Simulation summary

Within HSE06 with r²SCAN's spin-orbit shift, PtSe2/Bi2Te3 bilayer is found to have a theoretical band gap Eg of PtSe2 of 1.74 eV.